First-principles data

We ran DFT-HSE06 on p-type conduction in TbCs3F6 (space group Fm-3m, #225) and found that its Seebeck coefficient S at T = 600 K and doping concentration 1e+18 cm⁻³ is 858 μV K⁻¹, its Seebeck coefficient S at T = 600 K and doping concentration 1e+19 cm⁻³ is 660 μV K⁻¹, its Seebeck coefficient S at T = 600 K and doping concentration 1e+20 cm⁻³ is 461 μV K⁻¹ and its Seebeck coefficient S at T = 600 K and doping concentration 1e+21 cm⁻³ is 260 μV K⁻¹.

We ran DFT-r2SCAN on the (01-12) face of YScO3 (yttrium scandate) (space group R-3, #148) (terminated by O over O and Y) and found that its surface energy σ is 1.23 J/m².

When TiV3Mo4 (space group P4/mmm) is calculated with DFT-r2SCAN, the compression modulus is 219 GPa.

When AlHg3La (space group I4mm, #107) ((001) biaxial strain, ε = -1%) is calculated with DFT-r2SCAN, the lowest optical-branch frequency at the BZ center (negative for an imaginary mode) is 37.66 1/cm.

When NbB2 (niobium diboride) (space group I41/amd, #141) is calculated with DFT-r2SCAN, the modulus of rigidity is 212 GPa, the elastic modulus (E) is 514 GPa, the ν is 0.21, the ρ_calc is 6.88 g cm⁻³, the B is 300 GPa and the universal anisotropy is 0.08. Measurements on NbB2 (P6/mmm) find a Young's modulus of 637 GPa (298 K). Measurements on NbB2 (hexagonal, P6/mmm) find a density of 6.97 g/cm³.

We ran DFT-HSE06 on the complex formed by F substituting for O and a vacancy on the O sublattice (FO–VO) in C-type yttrium oxide (remark: F_O–v_O(-1) has rearranged away from the named sites) and found that its ε(0/-1) − Ev is 5.17 eV, its Ec − ε(0/-1) is 0.49 eV, its ε(-1/-2) − Ev is 5.48 eV and its Ec − ε(-1/-2) is 0.18 eV.

We ran DFT-r2SCAN on CsTlN2O6 (space group C2/c, #15) and found that its Vzz at the N nucleus is -0.26 ×10²¹ V/m², its EFG asymmetry parameter η at the N site is 0.65, its size of the N NMR quadrupolar coupling CQ is 0.129 MHz and its maximum nitrogen nuclear quadrupole resonance (NQR) frequency is 0.118 MHz.

When BiFeSbO6 (space group P-3) is calculated with r²SCAN+U, the energy above the convex hull is 55 meV/atom, the ρ_calc is 7.13 g cm⁻³ and the formation enthalpy with spin-orbit coupling is -1.432 eV/atom.

When V3BaO8 (space group C2/m, #12) is calculated with DFT-r2SCAN, the mean density of states in a window of roughly ±0.4 eV centred on EF is 0.149 states/eV per atom, the near-EF spin polarization is 97.72 % and the maximum atom-resolved spin moment is 0.899 Bohr magnetons.

When HfGeTe3 (space group Pnma, #62) is calculated with r²SCAN+rVV10 (remark: with spin-orbit coupling), the ΔE vs. competing phases is 43 meV/atom.

We ran DFT-HSE06 on MgCd2As2 (space group P-3m1) and found that its computed bandgap energy is 0.47 eV.

When CeGa2 (space group P6/mmm) is calculated with DFT-r2SCAN, the cohesive energy is 3.94 eV/atom and the ρ_calc is 6.83 g cm⁻³.

We ran r²SCAN + SOC on electrons in Ruddlesden-Popper Ba2ZrO4 (space group I4/mmm) and found that its Seebeck coefficient S at T = 600 K and doping concentration 1e+18 cm⁻³ is -585 μV K⁻¹, its Seebeck coefficient S at T = 600 K and doping concentration 1e+19 cm⁻³ is -387 μV K⁻¹, its Seebeck coefficient S at T = 600 K and doping concentration 1e+20 cm⁻³ is -190 μV K⁻¹ and its Seebeck coefficient S at T = 600 K and doping concentration 1e+21 cm⁻³ is -51 μV K⁻¹.

We ran r²SCAN+rVV10 on stannite-type HgCu2GeTe4 and found that its σ_abs/V for a small spherical nanoparticle in water at λ = 400–700 nm is 9.6 μm²/μm³ and its σ_abs/V for a small spherical nanoparticle in water at λ = 700–1350 nm is 4.8 μm²/μm³.

When Ni2YP2 (space group I4/mmm, #139) is calculated with DFT-r2SCAN, the ρ_calc is 6.40 g cm⁻³, the ΔE vs. competing phases is -9 meV/atom, the cohesive energy is 5.13 eV/atom and the DOS(EF) is 0.30 per eV per atom.

When V7PbAl4C4 (space group P-6m2) (middle pair) is calculated with DFT-PBEsol, the mean density of states in a window of roughly ±0.4 eV centred on EF is 0.620 states/eV per atom.

When Ir on AlGaN2(10-10) is calculated with DFT-r2SCAN, the interfacial energy is 2.74 J/m².

We ran DFT-r2SCAN on Mg on Si's site next to a vacancy of O in alpha-quartz SiO2 (space group P3221) (remark: the host may rearrange around Mg_Si–v_O(+2); a lower state of Mg_Si–v_O(+2) may be missing; Mg_Si–v_O(+2) may not be converged) and found that its ε(+2/+1) − Ev is -0.36 eV.

When double perovskite strontium aluminum tantalate (calculated at 300 K) is calculated with DFT-r2SCAN, the median phonon mean free path for heat conduction is 6.7 nm, the median heat-carrier speed is 3.7 km s⁻¹ and the median relaxation time of heat-carrying phonons is 2.4 ps.

We ran EAM (force field) on CoCu6 (space group R-3) and found that its cell volume per atom is 11.7 Å³/atom.

When CsFeGaF6 (space group C2) is calculated with r²SCAN+U, the cell volume per atom is 18.0 Å³/atom.

When AlCu2BS4 (space group I-4, #82) (+1.6% biaxial strain parallel to (001), zero out-of-plane strain) is calculated with SCAN, the computed bandgap energy is 2.17 eV.

When CaYCu4Si4 (space group P4/mmm) is calculated with DFT-r2SCAN, the bare Drude plasma energy is 5.00 eV, the lowest of the three principal unscreened plasma energies is 4.76 eV, the lowest volume plasmon energy Ep is 16.39 eV, the solar absorptance of an opaque sample is 45 %, the T_vis of a 10 nm film is 31 % and the width of the hyperbolic region is 0.00 eV.

When ScNiBaS3 (space group P-1, #2) is calculated with DFT-r2SCAN, the electron effective mass at 2° from [10−1] is 3.9 m_e, the electron mass 23° off the a-axis is 4.5 m_e and the effective electron mass at 6° to the b* axis is 14 m_e.